Computed values

Calculations on InPtRhSc in I-4m2 with r²SCAN yield an e-ph resistivity at 300 K (I ∥ ab) of 29.50 μΩ-cm, a phonon-limited resistivity along the c axis at 300 K of 3.571 μΩ-cm, a dimensionless electron–phonon coupling λel-ph of 0.177 and a mean free path of electrons at 300 K of 18.03 nm.
Calculations on ZnPt4MgSb in P4/mmm with r²SCAN yield an e-ph resistivity at 300 K (I ∥ ab) of 6.437 μΩ-cm, a phonon-limited resistivity along the c axis at 300 K of 4.537 μΩ-cm, a dimensionless electron–phonon coupling λel-ph of 0.210 and a mean free path of electrons at 300 K of 24.30 nm.
With r²SCAN, we obtain for Ga2Zn2ScSr in P-3m1 an e-ph resistivity at 300 K (I ∥ ab) of 21.45 μΩ-cm, a phonon-limited resistivity along the c axis at 300 K of 46.41 μΩ-cm, a dimensionless electron–phonon coupling λel-ph of 0.345 and a mean free path of electrons at 300 K of 8.639 nm.
With GGA-PBEsol, we obtain for Ti3TaAl2C2 in P3m1 (on the lattice of Ti3TaIn2C2) an e-ph resistivity at 300 K (I ∥ ab) of 20.49 μΩ-cm, a phonon-limited resistivity along the c axis at 300 K of 65.54 μΩ-cm, a dimensionless electron–phonon coupling λel-ph of 0.213 and a mean free path of electrons at 300 K of 10.41 nm.
Calculations on AlRu4Ti3 in R-3m with r²SCAN yield an e-ph resistivity at 300 K (I ∥ ab) of 15.91 μΩ-cm, a phonon-limited resistivity along the c axis at 300 K of 14.57 μΩ-cm, a dimensionless electron–phonon coupling λel-ph of 0.247 and a mean free path of electrons at 300 K of 12.61 nm.
With GGA-PBEsol, we obtain for ordered In0.5Ga0.5Te in P4/mmm (external pressure of 6 GPa) an e-ph resistivity at 300 K (I ∥ ab) of 15.07 μΩ-cm, a phonon-limited resistivity along the c axis at 300 K of 13.62 μΩ-cm, a dimensionless electron–phonon coupling λel-ph of 0.562 and a mean free path of electrons at 300 K of 9.719 nm.
With GGA-PBEsol, we obtain for MoHfTa2P4 in P3m1 (remark: doubtful) an e-ph resistivity at 300 K (I ∥ ab) of 42.33 μΩ-cm, a phonon-limited resistivity along the c axis at 300 K of 66.73 μΩ-cm, a dimensionless electron–phonon coupling λel-ph of 0.182 and a mean free path of electrons at 300 K of 8.875 nm.
With r²SCAN, we obtain for Ir3Ru3MoTa in P-6m2 an e-ph resistivity at 300 K (I ∥ ab) of 17.98 μΩ-cm, a phonon-limited resistivity along the c axis at 300 K of 16.71 μΩ-cm, a dimensionless electron–phonon coupling λel-ph of 0.361 and a mean free path of electrons at 300 K of 7.529 nm.
With r²SCAN, we obtain for Mg6SiAl in P4/mmm an e-ph resistivity at 300 K (I ∥ ab) of 8.768 μΩ-cm, a phonon-limited resistivity along the c axis at 300 K of 10.96 μΩ-cm, a dimensionless electron–phonon coupling λel-ph of 0.411 and a mean free path of electrons at 300 K of 12.21 nm.
Calculations on Al6CuIr2 in P-3m1 with r²SCAN yield an e-ph resistivity at 300 K (I ∥ ab) of 13.14 μΩ-cm, a phonon-limited resistivity along the c axis at 300 K of 17.36 μΩ-cm, a dimensionless electron–phonon coupling λel-ph of 0.532 and a mean free path of electrons at 300 K of 8.356 nm.
With r²SCAN, we obtain for TaLaSi3 in P63/mmc an e-ph resistivity at 300 K (I ∥ ab) of 56.19 μΩ-cm, a phonon-limited resistivity along the c axis at 300 K of 38.07 μΩ-cm, a dimensionless electron–phonon coupling λel-ph of 0.630 and a mean free path of electrons at 300 K of 5.374 nm.